DFT (PBEsol) predicts that tetragonal CsLiZnTe2 [I-4m2, no. 119] has a volume of 30.1 Å³/atom. r²SCAN+rVV10 predicts that monoclinic Sc2SnTe4 [C2/m, no. 12] has a bulk modulus of 39 GPa. r²SCAN+rVV10 gives La4Bi3N2 [C2/m] a states at the Fermi level per eV per atom of its element (La 5d) of 0.21, a states at the Fermi level per eV per atom of its element (La 4f) of 0.059, a states at the Fermi level per eV per atom of its element (Bi 6s) of 0.007, a states at the Fermi level per eV per atom of its element (Bi 6p) of 0.85 and a states at the Fermi level per eV per atom of its element (N 2p) of 0.13. r²SCAN+rVV10 with HSE06 band edges gives CuCl (100) (F-43m)/GaP (100) (F-43m), coincidence cell 2 (remark: this method missed its lab check) a valence offset (film less substrate) of 0.17 eV and a conduction offset (film less substrate) of 0.32 eV. r²SCAN with HSE06 band edges gives the Ti/CdS (000-1) contact (remark: this method failed a lab check: a barrier's change between two contacts on one III–V crystal; this method failed a lab check: a barrier's change between two nitrides or other such compounds on Si or Ge) an electron barrier of 0.163 eV and a hole barrier of 2.00 eV. Experimentally, Ti on CdS has a Schottky barrier for electrons of 0.84 eV (n-type). hybrid DFT (HSE06) predicts that the (001) face of orthorhombic BaCaSi [Pnma, no. 62] (terminated by Ba over Si, from the bulk band edges) has a surface ionization energy of 2.30 eV. DFT (r2SCAN) predicts that monoclinic Bi4MgO9 [P2/c, no. 13] has a mean on site force constant (Bi) of 318 N/m, a mean on site force constant (Mg) of 103 N/m and a mean on site force constant (O) of 163 N/m. DFT (r2SCAN) gives C40 TaSi2 [P6422, no. 181] (600 K) (remark: metallic, and in good metals electrons carry most of the heat; by r2SCAN, their part is 25 W/(m K) at 300 K; the lattice part leaves out scattering by electrons, so may be too high) a lattice thermal conductivity of 9.1 W/(m K), an isotopically pure lattice thermal conductivity of 9.1 W/(m K), a lattice thermal conductivity in 100 nm grains of 5.2 W/(m K), a lattice thermal diffusivity of 3.3 mm²/s, an isochoric heat capacity of 2.77 MJ/(m³ K) and a heat capacity weighted anharmonic linewidth percent of frequency of 1.2. DFT (r2SCAN) predicts that orthorhombic Zn4Ga9Al11 [Cmmm, no. 65] has an electrons per atom (filled shells, Al 3p) of 2.0 and a band centre from the Fermi level (filled shells, Al 3p) of -4.62 eV. r²SCAN+rVV10 predicts that rhombohedral Sm3TmO6 [R-3, no. 148] (remark: 4f moments left out) has a magnetic moment of 0.00 μB/atom. hybrid DFT (HSE06) gives tetragonal Cs2SbBr5 [I4mm, no. 107] a theoretical least direct gap of 3.66 eV, a theoretical band gap with spin-orbit coupling of 3.23 eV and a theoretical least direct gap with spin-orbit coupling of 3.58 eV. r²SCAN+U gives CoSiO3 [Pbca] a mean on site force constant (Co) of 181 N/m, a mean on site force constant (Si) of 716 N/m and a mean on site force constant (O) of 323 N/m. r²SCAN+rVV10 predicts that C7H2ClF3O2 [P21/c] has an electron density of states mass of 2.3 m_e, an effective density of conduction states at 300 K of 8.8e+19 per cm³, a distance to the next conduction band of 0.00 eV, a hole mass of 2.6 m_e, a hole density of states mass of 5.2 m_e and an effective density of valence states at 300 K of 2.9e+20 per cm³. SevenNet-0 (machine-learned potential) gives trigonal BaMg2P2O8 [P-3, no. 147] (biaxial ε∥ = -2%, (0001) plane) an energy relative to the unstrained cell of 4.189 meV/atom and a mean in-plane stress, positive in tension of -2.091 GPa. r²SCAN+rVV10 predicts that amorphous As15Ge12Se63Te10 (remark: a learned potential made the glass; this method failed its lab check; its conductivities tend to be low) has a Allen-Feldman thermal conductivity (100 K) of 0.123 W/(m K), a Allen-Feldman thermal conductivity (150 K) of 0.129 W/(m K), a Allen-Feldman thermal conductivity (200 K) of 0.132 W/(m K), a Allen-Feldman thermal conductivity (250 K) of 0.133 W/(m K), a Allen-Feldman thermal conductivity (400 K) of 0.135 W/(m K) and a Allen-Feldman thermal conductivity (500 K) of 0.135 W/(m K). PET-OMAD-S (machine-learned potential) predicts that K substituting for Sr in BaSrAl4 [F-43m] (1 in 4) has a substitution energy of 1.24 eV.